Q: What does DFT-PBEsol give for B2MgSe4 (#87) (in the MgB2S4 lattice)?
A: The C33 is 183.4 GPa, the C44 is 29.15 GPa, the Poisson's ratio (Voigt–Reuss–Hill average) is 0.330, the polycrystalline P-wave velocity is 4.811 km s⁻¹, the v_t (polycrystal) is 2.422 km s⁻¹ and the θ_D^el is 316.0 K.

Task: estimate the PBEsol+DMFT result for IrO5Ti2 (#12).
Answer: largest screened d-shell local moment in the paramagnetic phase 0.651 μ_B and highest instantaneous on-site magnetic moment of the d electrons 1.362 μ_B

Q: What does DFT-PBEsol give for AsIrS (#31)?
A: The lowest q = 0 optical phonon frequency ν_opt (minus sign if imaginary) is 114.8 cm^-1, the absorption edge at α = 10 μm⁻¹ is 1.942 eV, the reflectance at 589 nm is 45.43 %, the real refractive index (589 nm) is 5.018, the extinction coefficient k at 589 nm is 0.750 and the real refractive index (193 nm) is 1.763.

Task: estimate the DFT-HSE06 result for SSc2Si (#63).
Answer: theoretical bandgap 0.0 eV